Simulation summary

Crystal	Space group	Method	Remark	Result
AuAl$_2$ with 1 of 7 Au atoms replaced by Pd and 4 of 14 Al atoms by Pb	-	r2SCAN meta-GGA	it fails the test of stability	volume change on forming from the elements 7.76 %; heat of formation -0.267 eV/atom; energy above competing phases 0.15 eV/atom
CrSc$_3$Na$_3$Te$_8$	R$\bar{3}$m	r²SCAN+rVV10	-	energy above hull 44 meV/atom; cohesive energy 3.81 eV/atom; states at Fermi level 0.16 per eV per atom; unenhanced Sommerfeld coefficient 5.9 mJ/(mol K²); density 4.83 g/cm³; formation energy with spin-orbit coupling -1.159 eV/atom
NbMnGe	I4/mmm	r2SCAN meta-GGA	-	energy above hull 48 meV/atom; cohesive energy 4.90 eV/atom; states at Fermi level 0.40 per eV per atom; unenhanced Sommerfeld coefficient 2.82 mJ/(mol K²); density 8.10 g/cm³
PuCdSb2	P4/nmm	r²SCAN+rVV10	-	energy above hull 0.0 meV/atom; cohesive energy 3.21 eV/atom; states at Fermi level 0.57 per eV per atom; unenhanced Sommerfeld coefficient 5.40 mJ/(mol K²); density 9.70 g/cm³; formation energy with spin-orbit coupling -0.517 eV/atom
Ag6Au2Zn	C2/m	r2SCAN meta-GGA	-	energy above hull 45 meV/atom; cohesive energy 2.88 eV/atom; states at Fermi level 0.25 per eV per atom; unenhanced Sommerfeld coefficient 5.40 mJ/(mol K²); density 11.92 g/cm³; formation energy with spin-orbit coupling -0.040 eV/atom
InCo$_2$Zr	Immm	PBEsol+DMFT	-	electronic heat capacity coefficient γ 32.584 mJ/(mol K²)
NiRuSc$_2$	P4/mmm	PBEsol+DMFT	-	electronic heat capacity coefficient γ 3.672 mJ/(mol K²)
Ga$_2$WTi$_2$	P4/mbm	PBEsol+DMFT	-	electronic heat capacity coefficient γ 7.970 mJ/(mol K²)
Hf3MnP4	P3m1	PBEsol+DMFT	-	electronic heat capacity coefficient γ 11.040 mJ/(mol K²)
Sc2Fe2GeSiB	Cm	r2SCAN meta-GGA	-	energy above hull 166 meV/atom; cohesive energy 5.08 eV/atom; states at Fermi level 0.40 per eV per atom; unenhanced Sommerfeld coefficient 6.51 mJ/(mol K²); density 5.12 g/cm³
Zn$_2$Ag$_3$Ca$_3$	Cmcm	r2SCAN meta-GGA	-	energy above hull 3 meV/atom; cohesive energy 2.52 eV/atom; states at Fermi level 0.47 per eV per atom; unenhanced Sommerfeld coefficient 8.88 mJ/(mol K²); density 5.13 g/cm³
Pd$_5$Ba	P6/mmm	r2SCAN meta-GGA	-	isochoric heat capacity (50 K) 68.4 J/(mol K); isochoric heat capacity (100 K) 115.8 J/(mol K); isochoric heat capacity (200 K) 139.8 J/(mol K); isochoric heat capacity (298 K) 145.2 J/(mol K); isochoric heat capacity (600 K) 148.2 J/(mol K); isochoric heat capacity (1000 K) 149.4 J/(mol K)